DFT results

* YAgF4 (I41md): r2SCAN shifted to the HSE06 gap refractive index at long wavelengths 1.51, electronic permittivity 2.28, refractive index at 589 nm 1.52, birefringence at long wavelengths 0.021, birefringence at 589 nm 0.021, Abbe number 64
* C12H10N2O4SZn (C2/c, monoclinic): r2SCAN+rVV10 shifted to the HSE06 gap refractive index at long wavelengths 1.88, electronic permittivity 3.54, refractive index at 589 nm 2.01, birefringence at long wavelengths 0.386, birefringence at 589 nm 0.541, Abbe number 7.1
* Y3Ga3Al2O12 (Ia-3d, cubic): r2SCAN shifted to the HSE06 gap refractive index at long wavelengths 1.85, electronic permittivity 3.42, refractive index at 589 nm 1.87, Abbe number 54, onset of direct absorption at 1 per μm 5.76 eV, computed onset above band gap 0.01 eV
* tetragonal RbCrF3 perovskite (I4/mcm, tetragonal): r2SCAN+U shifted to the HSE06 gap refractive index at long wavelengths 1.55, electronic permittivity 2.40, refractive index at 589 nm 1.57, birefringence at long wavelengths 0.069, birefringence at 589 nm 0.091, Abbe number 28
* RbKPdSe2 (Imm2, orthorhombic): r2SCAN+rVV10 shifted to the HSE06 gap refractive index at long wavelengths 2.40, electronic permittivity 5.76, refractive index at 589 nm 2.72, birefringence at long wavelengths 0.754, birefringence at 589 nm 1.170, onset of direct absorption at 1 per μm 2.45 eV
* CsGe2Cl5 (I4/mcm): r2SCAN+rVV10 shifted to the HSE06 gap refractive index at long wavelengths 1.95, electronic permittivity 3.82, refractive index at 589 nm 2.02, birefringence at long wavelengths 0.044, birefringence at 589 nm 0.075, Abbe number 18
* AgTlAt2 (I4/mcm): r2SCAN shifted to the HSE06 gap + SOC refractive index at long wavelengths 2.98, electronic permittivity 8.91, refractive index at 589 nm 3.52, birefringence at long wavelengths 0.038, birefringence at 589 nm 0.112, onset of direct absorption at 1 per μm 1.18 eV
* KBaOsO4 (I4mm, tetragonal): r2SCAN shifted to the HSE06 gap refractive index at long wavelengths 2.43, electronic permittivity 5.90, refractive index at 589 nm 2.81, birefringence at long wavelengths 0.323, birefringence at 589 nm 0.720, onset of direct absorption at 1 per μm 2.53 eV
* C14H13N5O5S (P-1, triclinic): r2SCAN+rVV10 shifted to the HSE06 gap refractive index at long wavelengths 1.78, electronic permittivity 3.16, refractive index at 589 nm 1.82, birefringence at long wavelengths 0.387, birefringence at 589 nm 0.438, Abbe number 23
* Li2BiSbSe4 (P2/m, monoclinic): r2SCAN shifted to the HSE06 gap refractive index at long wavelengths 3.51, electronic permittivity 12.3, refractive index at 589 nm 4.51, birefringence at long wavelengths 0.172, birefringence at 589 nm 0.749, onset of direct absorption at 1 per μm 1.71 eV
* C10H10Br4 (P2_1/c, monoclinic): r2SCAN+rVV10 shifted to the HSE06 gap refractive index at long wavelengths 1.89, electronic permittivity 3.56, refractive index at 589 nm 1.95, birefringence at long wavelengths 0.262, birefringence at 589 nm 0.312, Abbe number 18
* V4S9Br4 (P4/nmm, tetragonal): r2SCAN+rVV10 shifted to the HSE06 gap refractive index at long wavelengths 2.49, electronic permittivity 6.18, refractive index at 589 nm 2.73, birefringence at long wavelengths 0.410, birefringence at 589 nm 1.180, onset of direct absorption at 1 per μm 1.77 eV
* KPuBr4 (C2/m, monoclinic): r2SCAN+rVV10 shifted to the HSE06 gap refractive index at long wavelengths 1.73, electronic permittivity 2.99, refractive index at 589 nm 1.76, birefringence at long wavelengths 0.063, birefringence at 589 nm 0.068, Abbe number 36
* Cs2HoTmSe4 (P2/m, monoclinic): r2SCAN+rVV10 shifted to the HSE06 gap refractive index at long wavelengths 2.29, electronic permittivity 5.24, refractive index at 589 nm 2.43, birefringence at long wavelengths 0.063, birefringence at 589 nm 0.088, onset of direct absorption at 1 per μm 3.34 eV
* C7H14ClNO2 (P2_1/m, monoclinic): r2SCAN+rVV10 shifted to the HSE06 gap refractive index at long wavelengths 1.62, electronic permittivity 2.62, refractive index at 589 nm 1.63, birefringence at long wavelengths 0.050, birefringence at 589 nm 0.053, Abbe number 64
* C10H13BiCl2O2 (P-1, triclinic): r2SCAN shifted to the HSE06 gap + SOC refractive index at long wavelengths 1.83, electronic permittivity 3.34, refractive index at 589 nm 1.88, birefringence at long wavelengths 0.109, birefringence at 589 nm 0.116, Abbe number 21
* CaAt2 (P-3m1, trigonal): r2SCAN shifted to the HSE06 gap + SOC refractive index at long wavelengths 2.15, electronic permittivity 4.62, refractive index at 589 nm 2.28, birefringence at long wavelengths 0.024, birefringence at 589 nm 0.037, Abbe number 11
* SrCaCd2F8 (I-4m2): r2SCAN shifted to the HSE06 gap refractive index at long wavelengths 1.52, electronic permittivity 2.32, refractive index at 589 nm 1.53, birefringence at long wavelengths 0.001, birefringence at 589 nm 0.001, Abbe number 81
* RbTbTe2 (R-3m): r2SCAN+rVV10 shifted to the HSE06 gap refractive index at long wavelengths 2.47, electronic permittivity 6.09, refractive index at 589 nm 2.75, birefringence at long wavelengths 0.154, birefringence at 589 nm 0.274, onset of direct absorption at 1 per μm 2.91 eV
* C16H21AlClN (P-1, triclinic): r2SCAN+rVV10 shifted to the HSE06 gap refractive index at long wavelengths 1.71, electronic permittivity 2.92, refractive index at 589 nm 1.74, birefringence at long wavelengths 0.158, birefringence at 589 nm 0.176, Abbe number 29
* TlBi2CrO6 (R3, rhombohedral): r2SCAN+U shifted to the HSE06 gap refractive index at long wavelengths 2.44, electronic permittivity 5.96, refractive index at 589 nm 2.59, birefringence at long wavelengths 0.074, birefringence at 589 nm 0.089, onset of direct absorption at 1 per μm 2.66 eV
* lead feldspar (PbAl2Si2O8) (C2/c, monoclinic): r2SCAN shifted to the HSE06 gap + SOC refractive index at long wavelengths 1.69, electronic permittivity 2.87, refractive index at 589 nm 1.72, birefringence at long wavelengths 0.020, birefringence at 589 nm 0.020, Abbe number 40
* Rb2Ag2PuS4 (C2/m): r2SCAN+rVV10 shifted to the HSE06 gap refractive index at long wavelengths 2.50, electronic permittivity 6.26, refractive index at 589 nm 2.16, birefringence at long wavelengths 0.433, birefringence at 589 nm 0.420, onset of direct absorption at 1 per μm 1.47 eV
* W3MoTe4Se4 (P3m1, trigonal): r2SCAN+rVV10 shifted to the HSE06 gap refractive index at long wavelengths 3.72, electronic permittivity 13.8, refractive index at 589 nm 4.35, birefringence at long wavelengths 0.762, birefringence at 589 nm 1.078, onset of direct absorption at 1 per μm 1.55 eV
* Fr2MnFe(CN)6 (Fm-3m, cubic): r2SCAN shifted to the HSE06 gap refractive index at long wavelengths 1.78, electronic permittivity 3.17, refractive index at 589 nm 1.81, Abbe number 35, onset of direct absorption at 1 per μm 5.33 eV, computed onset above band gap 0.42 eV
* LiScVCl6 (P-31c): r2SCAN+U shifted to the HSE06 gap refractive index at long wavelengths 1.84, electronic permittivity 3.39, refractive index at 589 nm 1.88, birefringence at long wavelengths 0.046, birefringence at 589 nm 0.061, Abbe number 23
* kappa-Na2Si2O5: r2SCAN shifted to the HSE06 gap refractive index at long wavelengths 1.51, electronic permittivity 2.28, refractive index at 589 nm 1.52, birefringence at long wavelengths 0.018, birefringence at 589 nm 0.019, Abbe number 73 [measured: Na2Si2O5 (amorphous): refractive index = 1.51 (at 546.1 nm)]
* CuSbBO5 (C2/c): r2SCAN shifted to the HSE06 gap refractive index at long wavelengths 1.88, electronic permittivity 3.55, refractive index at 589 nm 1.93, birefringence at long wavelengths 0.176, birefringence at 589 nm 0.201, Abbe number 25
* C16H13N3 (P-1): r2SCAN+rVV10 shifted to the HSE06 gap refractive index at long wavelengths 2.00, electronic permittivity 4.00, refractive index at 589 nm 2.27, birefringence at long wavelengths 0.838, birefringence at 589 nm 1.342, onset of direct absorption at 1 per μm 2.71 eV
* K2Zn3F8 (C2/m, monoclinic): r2SCAN shifted to the HSE06 gap refractive index at long wavelengths 1.42, electronic permittivity 2.01, refractive index at 589 nm 1.42, birefringence at long wavelengths 0.011, birefringence at 589 nm 0.012, Abbe number 93
* Cs4SrSn3Br12 (Im-3m, cubic): r2SCAN+rVV10 shifted to the HSE06 gap refractive index at long wavelengths 2.13, electronic permittivity 4.52, refractive index at 589 nm 2.64, onset of direct absorption at 1 per μm 2.03 eV, computed onset above band gap 0.02 eV, onset of direct absorption at 10 per μm 2.39 eV
* SrPbSn2Br8 (P2/m, monoclinic): r2SCAN+rVV10 shifted to the HSE06 gap refractive index at long wavelengths 2.14, electronic permittivity 4.57, refractive index at 589 nm 2.26, birefringence at long wavelengths 0.036, birefringence at 589 nm 0.049, Abbe number 11